Computed values

r²SCAN+U+rVV10 predicts that RuVCl6 (space group C2) has a cell volume V of 717.8 Å³, a number of atoms in the cell of 32 and a volume per atom of 22.43 Å³. DFT (PBEsol) predicts that orthorhombic lanthanum copper zinc germanide LaCuZn2Ge (space group Imm2, orthorhombic) has a cell volume V (10 atoms) of 182.0 Å³ and a volume per atom of 18.20 Å³. hybrid DFT (HSE06) gives Ta12MoO33 (space group C2) a cell volume V (Z = 2) of 1268 Å³. DFT (r2SCAN) gives monoclinic Ca1 Sb1 Si2 (space group P2_1, monoclinic) a cell volume V (16 atoms) of 411.2 Å³. r²SCAN+rVV10 gives orthorhombic barium silver cadmium antimonide Ba9AgCd4Sb9 (space group Pmc2_1, orthorhombic) a cell volume V of 1646 Å³, a number of formula units Z of 2 and a volume per atom of 35.79 Å³. DFT (PBEsol) predicts that triclinic Ga2 Mn1 S2 Se2 (space group P1, triclinic) has a cell volume V of 157.9 Å³, a number of atoms in the cell of 7 and a volume per atom of 22.55 Å³. MACE-MPA-0+D3(BJ) (machine-learned potential) gives orthorhombic zinc indium aluminum oxide ZnInAlO4 (space group Imma, orthorhombic) a cell volume V of 316.4 Å³ and a number of atoms in the cell of 28. DFT (r2SCAN) predicts that MgScTa (space group I4mm) has a cell volume V (Z = 2) of 125.3 Å³. PBE+U gives glaserite-type Na3FeP2O8 a cell volume V (Z = 4) of 658.0 Å³. DFT (r2SCAN) gives hexagonal titanium indium oxide Ti2InO (space group P6_3/mmc, hexagonal) a cell volume V of 113.8 Å³ and a number of atoms in the cell of 8. hybrid DFT (HSE06) predicts that tetragonal B1 Ca1 N3 Sr2 (space group P4/mmm, tetragonal) has a cell volume V (7 atoms) of 115.9 Å³. HSEsol gives MgCdPtO4 (space group P1) a cell volume V of 331.5 Å³ and a number of formula units Z of 4. SevenNet-l3i5 (machine-learned potential) predicts that rhombohedral Al2 As1 P1 (space group R3m, rhombohedral) has a cell volume V (hexagonal axes) of 264.1 Å³ and a number of formula units Z of 3. DFT (PBEsol) predicts that Co5Ni3 (space group Cmmm) has a cell volume V (Z = 2) of 165.8 Å³. PET-MAD-S 1.6 (machine-learned potential) predicts that tetragonal Cd-Hf-Mo compound CdHf2Mo (space group P4/mmm, tetragonal) has a cell volume V of 79.41 Å³ and a number of formula units Z of 1. DFT (PBEsol) gives wurtzite magnesium telluride (space group P6_3mc, hexagonal) a cell volume V (4 atoms) of 133.7 Å³.